First-principles data

Formula; Space group; Theory; Result
Hf2NbB4; Immm; r2SCAN meta-GGA; "conventional cell volume (Z = 2) 156.9 Å³; volume per atom 11.20 Å³"
Nb3WTi2C6; C2/m; DFT (PBEsol); cell volume V (Z = 2) 251.6 Å³
NaLa2FeO6; R-3; r²SCAN+U; cell volume (hexagonal axes, 30 atoms) 369.6 Å³
antifluorite Na2Se; Fm-3m; DFT (PBE); "conventional cell volume (Z = 4) 319.5 Å³; volume per atom 26.63 Å³"
ZrAuGe2; P4/nmm; r2SCAN meta-GGA; "unit-cell volume 145.0 Å³; number of formula units Z 2; volume per atom 18.13 Å³"
K2W3Mo3Te6; Pm; r²SCAN+rVV10; "volume of the conventional unit cell 370.6 Å³; number of formula units Z 1"
NaCuSe; P4/nmm; r2SCAN meta-GGA; unit-cell volume (6 atoms) 112.1 Å³
EuCoGe3; I4mm; r2SCAN meta-GGA; "volume of the unit cell 180.8 Å³; number of formula units Z 2; volume per atom 18.08 Å³"
Zr2SnC MAX phase; -; r2SCAN meta-GGA; volume of the unit cell (8 atoms) 144.6 Å³
Pt5Tl; Cmmm; DFT-LDA; unit cell volume (Z = 2) 188.8 Å³
Cu3Te; Pm-3m; optB86b-vdW; cell volume V (4 atoms) 60.54 Å³
wurtzite InN; -; PET-OMAD-S (machine-learned potential); conventional cell volume (4 atoms) 62.12 Å³
In8W7Se22; P-6; r2SCAN meta-GGA; volume of the unit cell (37 atoms) 1023 Å³
cubic ScB12; -; r2SCAN meta-GGA; "unit-cell volume 405.1 Å³; number of formula units Z 4"
ordered Ge0.2Si0.8; I41/amd; DFT (PBEsol); "cell volume (20 atoms) 410.5 Å³; volume per atom 20.53 Å³"
Au9Cu2Ag; Cmmm; DFT (PBEsol); "cell volume V 386.0 Å³; number of formula units Z 2; volume per atom 16.08 Å³"
Hf5TiC2N4; P-3m1; MACE-MPA-0 (machine-learned potential); "cell volume V 139.3 Å³; number of formula units Z 1"
Na2AgPO4; I-42m; r2SCAN meta-GGA; unit cell volume (16 atoms) 217.6 Å³
HgGa2Se2; P-3m1; r²SCAN+rVV10; "cell volume (5 atoms) 129.1 Å³; volume per atom 25.82 Å³"
Ru6PtNi2; P-3m1; PET-OMat-S (machine-learned potential); "volume of the conventional unit cell (Z = 1) 121.5 Å³; volume per atom 13.50 Å³"
Rh10NiPt; I4/mmm; r2SCAN meta-GGA; "unit cell volume 327.7 Å³; number of formula units Z 2"
Ba2CaF6; Immm; optB88-vdW; "conventional cell volume 326.0 Å³; number of atoms in the cell 18; volume per atom 18.11 Å³"
SiAsS; P-1; r²SCAN+rVV10; "cell volume 139.1 Å³; number of atoms in the cell 6"
alpha-quartz SiO2; -; non-SCC DFTB (tight binding); unit cell volume (Z = 3) 110.7 Å³